Calculated properties

TiNbCN (P21/m) / PET-OMat-S (machine-learned potential) / cell volume 84.92 Å³ / number of atoms in the cell 8
KPdCrF6 (F-43m) / DFT (r2SCAN) / unit-cell volume (36 atoms) 537.1 Å³ / volume per atom 14.92 Å³
Sc6GeTe3Se2 (C2/m) / DFT (PBEsol) / unit cell volume (Z = 2) 531.0 Å³ / volume per atom 22.13 Å³
B20 cobalt monosilicide / r2SCAN+rVV10 / cell volume (8 atoms) 83.76 Å³
HfTaWC3 (P63mc) / DFT (r2SCAN) / cell volume V 134.2 Å³ / number of formula units Z 2
TaNbRu2 (P4/mmm) / DFT (PBE) / unit cell volume 64.26 Å³ / number of formula units Z 1 / volume per atom 16.07 Å³
Li2AlIrO4 (P2/m) / DFT (PBEsol) / volume of the conventional unit cell 71.24 Å³ / number of atoms in the cell 8 / volume per atom 8.905 Å³
Y5LiIn4 (P4/mmm) / DFT (PBEsol) / unit cell volume 252.1 Å³ / number of atoms in the cell 10